Simulation summary

Crystal, Space group, System, Theory, Result
Zn2(AsO4)(OH), Pnnm, -, r²SCAN, number of electrons in occupied 4p states per As atom 1.2; occupied As 4p band centre relative to the VBM -5.18 eV; number of electrons in occupied 2p states per O atom 5.1; occupied O 2p band centre relative to the VBM -3.17 eV
1T-HfS2, -, niobium-for-hafnium substitution (Nb(Hf)), r2SCAN+rVV10 with HSE06 band edges, charge-state transition level (0/+1) referenced to the VBM 0.97 eV; charge-state transition level (0/+1) under the CBM 0.89 eV; charge-state transition level (-1/0) referenced to the VBM 1.45 eV; charge-state transition level (-1/0) under the CBM 0.41 eV